Computed values

formula	symmetry	system	functional	remark	result
CaMg14MnO16	P4/mmm	-	r2SCAN+U	-	E_above_hull 43 meV/atom; density 3.68 g/cm^3
CGa2NSc6	Fm-3m	-	r2SCAN	-	shear modulus G 94.7 GPa; E 222 GPa; Poisson's ratio 0.17; density 4.20 g/cm^3; incompressibility K 113 GPa; universal elastic anisotropy index 0.03
ordered MnFe2Si0.5Ge0.5	P4/mmm	-	PBEsol	-	magnetic moment 0.75 μB/atom
Ge3O8Zn2	P63mc	-	r2SCAN+U	-	formation energy from the elements -1.83 eV per atom
C7ClF4N	Pca21	-	r2SCAN+rVV10	-	E_above_hull 326 meV/atom; E_coh per atom 5.39 eV per atom; density 2.03 g/cm^3
Hg2PbS4Zn	Pmm2	-	optB88-vdW	-	maximum zone-centre vibrational frequency of the computational cell 309.9 cm^-1
AgInSTe	Cc	Sn at the In position	DD-RSH-CAM	-	(1+/0) thermodynamic transition level above the valence band edge 1.36 eV; (1+/0) thermodynamic transition level below the conduction band edge 0.08 eV; (0/1−) thermodynamic transition level above the valence band edge 1.39 eV; (0/1−) thermodynamic transition level below the conduction band edge 0.05 eV
a-Al2O3 with a Sc3Ca metal gate	-	-	r2SCAN with HSE06 band edges	a learned potential made the glass; doubtful	p-type Schottky barrier height 4.96 eV
Ga4IrRh2Y	R-3m	-	r2SCAN	-	real part of the dielectric function at 633 nm 2.1; imaginary part of the dielectric constant at a wavelength of 633 nm 16
In4SbSe3	I4/mmm	-	r2SCAN+rVV10	-	ε2^inter(0.5 eV) 33; ε2^inter(0.75 eV) 7.8; ε2^inter(1 eV) 5.3; ε2^inter(1.25 eV) 6.2; ε2^inter(1.5 eV) 7.9; ε2^inter(2 eV) 9.7
LaPtAuGa2	P4/nmm	-	r2SCAN	-	mean atomic volume 20.2 Å3/atom
Sr4ZrO6	R-3c	(21-31) surface	r2SCAN	-	specific surface energy 1.00 J m-2